{"formula": "Ga4AuCu", "sg": "P4/mmm", "xc": "r2SCAN meta-GGA", "unscreened plasma energy of free electrons [eV]": 7.43, "least unscreened plasma energy over polarisations [eV]": 6.90, "lowest plasmon [eV]": 14.47, "plasmonic quality −ε1/ε2 at 633 nm": 0.33, "sunlight absorbed by an opaque piece [%]": 25, "daylight through a 10 nm film [%]": 14}